monoclinic SrRh2(SeO3)4 (P2/m) by r²SCAN shifted to the HSE06 gap → 589 nm refractive index for polarization 43° off the c-axis 2.07, refractive index at 589 nm for light polarized at 42° to a 2.09, refractive index along the b axis at 589 nm 2.14
orthorhombic Ca2CoF7 (Pnma) by r²SCAN+U shifted to the HSE06 gap → refractive index for 589 nm light polarised parallel to the a-axis 1.55, refractive index along the b axis at 589 nm 1.50, index of refraction along c at a wavelength of 589 nm 1.53
trigonal Rb3ICl2 (P-3m1) by r²SCAN shifted to the HSE06 gap+SOC → refractive index at 589 nm (E ⊥ c) 1.64, index of refraction along c at a wavelength of 589 nm 1.65
monoclinic RbKMnBr4 (P2_1/m) by r²SCAN+U+rVV10 shifted to the HSE06 gap → refractive index along the b axis at 589 nm 1.72, n (λ = 589 nm, E nearly ⊥ bc) 1.73, 589 nm refractive index for polarization 6° off the c-axis 1.73
monoclinic MnAl2I6Br2 (C2/m) by r²SCAN+U+rVV10 shifted to the HSE06 gap → 589 nm refractive index for polarization 19° off the c-axis 2.00, refractive index along the b axis at 589 nm 2.03, refractive index at 589 nm for light polarized at 13° to a 2.07
monoclinic Cu5O2(SeO3)2Cl2 (P2_1/c) by r²SCAN shifted to the HSE06 gap → refractive index along the b axis at 589 nm 2.09, refractive index at 589 nm for light polarized at 26° to a 2.10, 589 nm refractive index for polarization 17° off the c-axis 2.20
monoclinic CsSrNbO4 (P2_1/m) by r²SCAN shifted to the HSE06 gap → refractive index along the b axis at 589 nm 1.71, 589 nm index of refraction with vibration direction nearly normal to (001) 1.73, refractive index at 589 nm for light polarized at 3° to a 1.79
magnesite (magnesium carbonate) by r²SCAN shifted to the HSE06 gap → refractive index at 589 nm (E ⊥ c) 1.71, index of refraction along c at a wavelength of 589 nm 1.52; vs lab value: refractive index = 1.717 (magnesite, single crystal, at 589 nm, in the basal plane), refractive index = 1.509 (magnesite, at 589 nm, along c)
C9H9Br3N2O3 (P-1) by r²SCAN+rVV10 shifted to the HSE06 gap → 589 nm refractive index for polarization 47° off the c-axis 1.56, n (λ = 589 nm, E at 33° to b) 1.89, refractive index at 589 nm for light polarized at 49° to a 1.96
rhombohedral Na4BiIn3S8 (R-3m) by r²SCAN shifted to the HSE06 gap → refractive index at 589 nm (E ⊥ c) 2.72, index of refraction along c at a wavelength of 589 nm 2.52
triclinic Cs2Li2SiO4 (P-1) by r²SCAN shifted to the HSE06 gap → 589 nm refractive index for polarization 48° off the c-axis 1.69, n (λ = 589 nm, E at 38° to b) 1.71, refractive index at 589 nm for light polarized at 11° to a 1.71
LiCoUS3 (P21/m) by r²SCAN shifted to the HSE06 gap → 589 nm refractive index for polarization 38° off the c-axis 2.80, refractive index at 589 nm for light polarized at 51° to a 3.31, refractive index along the b axis at 589 nm 3.85
trigonal Mg2SnCl6 (P-31m) by r²SCAN+rVV10 shifted to the HSE06 gap → refractive index at 589 nm (E ⊥ c) 1.96, index of refraction along c at a wavelength of 589 nm 1.97
FrBaSbS4 (P21/m) by r²SCAN+rVV10 shifted to the HSE06 gap → 589 nm refractive index for polarization 49° off the c-axis 2.14, refractive index along the b axis at 589 nm 2.18, refractive index at 589 nm for light polarized at 31° to a 2.21
monoclinic Cs3Pr2SmTe6 (C2/m) by r²SCAN+rVV10 shifted to the HSE06 gap → refractive index at 589 nm normal to the ab plane 2.63, refractive index along the b axis at 589 nm 2.90, refractive index for 589 nm light polarised parallel to the a-axis 2.90
monoclinic RbMnCrSe3 (P2_1/m) by r²SCAN+rVV10 shifted to the HSE06 gap → refractive index at 589 nm for light polarized at 23° to a 2.58, refractive index along the b axis at 589 nm 3.07, 589 nm refractive index for polarization 46° off the c-axis 3.24
monoclinic ZnGa2Br8 (C2/m) by r²SCAN+rVV10 shifted to the HSE06 gap → refractive index along the b axis at 589 nm 1.91, refractive index at 589 nm for light polarized at 33° to a 1.97, 589 nm refractive index for polarization 32° off the c-axis 2.00
rhombohedral FrBi(SO4)2 (R-3) by r²SCAN shifted to the HSE06 gap → refractive index at 589 nm (E ⊥ c) 1.72, index of refraction along c at a wavelength of 589 nm 1.73
trigonal KMnPuBr6 (P-31c) by r²SCAN+U+rVV10 shifted to the HSE06 gap → refractive index at 589 nm (E ⊥ c) 1.77, index of refraction along c at a wavelength of 589 nm 1.73
orthorhombic SrAuNpTe3 (Cmcm) by r²SCAN+rVV10 shifted to the HSE06 gap → refractive index for 589 nm light polarised parallel to the a-axis 3.45, refractive index along the b axis at 589 nm 3.77, index of refraction along c at a wavelength of 589 nm 3.69
tetragonal ZrTaO4 (I4_1md) by r²SCAN shifted to the HSE06 gap → refractive index at 589 nm (E ⊥ c) 0.92, index of refraction along c at a wavelength of 589 nm 1.42
trigonal AcSnSbO6 (P-31c) by r²SCAN shifted to the HSE06 gap → refractive index at 589 nm (E ⊥ c) 1.88, index of refraction along c at a wavelength of 589 nm 1.86
Bi14WO24 (P1) by r²SCAN shifted to the HSE06 gap → n (λ = 589 nm, E at 16° to b) 2.35, refractive index at 589 nm for light polarized at 7° to a 2.35, 589 nm refractive index for polarization 22° off the c-axis 2.36
CaFeOSe (Pnma) by r²SCAN shifted to the HSE06 gap → refractive index for 589 nm light polarised parallel to the a-axis 2.26, refractive index along the b axis at 589 nm 2.37, index of refraction along c at a wavelength of 589 nm 2.22
orthorhombic Ni3Cr2O8 (C222_1) by r²SCAN+U shifted to the HSE06 gap → refractive index for 589 nm light polarised parallel to the a-axis 3.59, refractive index along the b axis at 589 nm 3.35, index of refraction along c at a wavelength of 589 nm 2.84
rhombohedral Rb5InPb8 (R-3m) by r²SCAN shifted to the HSE06 gap+SOC → refractive index at 589 nm (E ⊥ c) 2.42, index of refraction along c at a wavelength of 589 nm 3.93
monoclinic Tl2Ca2USe6 (C2/m) by r²SCAN+rVV10 shifted to the HSE06 gap → refractive index at 589 nm for light polarized at 6° to a 2.77, 589 nm index of refraction with vibration direction nearly normal to (001) 2.99, refractive index along the b axis at 589 nm 3.00
tetragonal AlAsS4 (I-4) by r²SCAN+rVV10 shifted to the HSE06 gap → refractive index at 589 nm (E ⊥ c) 2.47, index of refraction along c at a wavelength of 589 nm 2.41
trigonal K2Sn2Si2O7 (P-3m1) by r²SCAN shifted to the HSE06 gap → refractive index at 589 nm (E ⊥ c) 2.03, index of refraction along c at a wavelength of 589 nm 1.82
triclinic MgMn6(PO4)6 (P1) by r²SCAN+U shifted to the HSE06 gap → 589 nm refractive index for polarization 20° off the c-axis 1.30, refractive index at 589 nm for light polarized at 40° to a 1.78, n (λ = 589 nm, E at 27° to b) 2.11
trigonal Ta3SeI4Br3 (P3m1) by r²SCAN+rVV10 shifted to the HSE06 gap → refractive index at 589 nm (E ⊥ c) 2.76, index of refraction along c at a wavelength of 589 nm 2.92
LiPbUCl6 (P-31c) by r²SCAN+U shifted to the HSE06 gap → refractive index at 589 nm (E ⊥ c) 1.98, index of refraction along c at a wavelength of 589 nm 1.97